{"compound": "FeGeW", "space_group": "#216", "system": "temperature: 900, bands: hse06, carriers: holes, doping: 19", "method": "strained cells' levels (r2SCAN, without spin-orbit coupling)", "deformation potential E_def of the valence band [eV]": 1.4}
{"compound": "chalcopyrite MgP2Si", "space_group": "#122", "method": "strained cells' levels (r2SCAN, without spin-orbit coupling)", "deformation potential E_def of the valence band [eV]": 2.4}
{"compound": "Rb2CdZn2Sn2Sb6", "space_group": "I-42m", "system": "temperature: 600, bands: hse06, carriers: holes, doping: 19", "method": "strained cells' levels (r2SCAN, without spin-orbit coupling)", "deformation potential E_def of the valence band [eV]": 3.1}
{"compound": "BiRh3S6", "space_group": "P-31c", "system": "temperature: 900, bands: hse06, carriers: holes, doping: 19", "method": "strained cells' levels (r2SCAN, without spin-orbit coupling)", "deformation potential E_def of the valence band [eV]": 0.7}
{"compound": "β-GaS", "space_group": "#194", "method": "strained cells' levels (r2SCAN, without spin-orbit coupling)", "deformation potential E_def of the valence band [eV]": 3.5}
{"compound": "2H-MoTe2", "space_group": "P63/mmc", "system": "temperature: 600, bands: hse06, carriers: holes, doping: 19", "method": "strained cells' levels (r2SCAN, without spin-orbit coupling)", "deformation potential E_def of the valence band [eV]": 2.9}
{"compound": "SSe2", "space_group": "#13", "system": "temperature: 600, bands: hse06, carriers: holes, doping: 19", "method": "strained cells' levels (r2SCAN, without spin-orbit coupling)", "deformation potential E_def of the valence band [eV]": 1.2}
{"compound": "PtS2", "space_group": "P-3m1", "system": "temperature: 600, bands: hse06, carriers: holes, doping: 19", "method": "strained cells' levels (r2SCAN, without spin-orbit coupling)", "deformation potential E_def of the valence band [eV]": 4.4}
{"compound": "CaGa2N2", "space_group": "#166", "method": "strained cells' levels (r2SCAN, without spin-orbit coupling)", "deformation potential E_def of the valence band [eV]": 3.4}
{"compound": "Cd2HgS2Se", "space_group": "#36", "method": "strained cells' levels (r2SCAN, without spin-orbit coupling)", "deformation potential E_def of the valence band [eV]": 2.2}
{"compound": "Ag2GaInTe4", "space_group": "#82", "system": "temperature: 600, bands: hse06, carriers: holes, doping: 19", "method": "strained cells' levels (r2SCAN, without spin-orbit coupling)", "deformation potential E_def of the valence band [eV]": 2.7}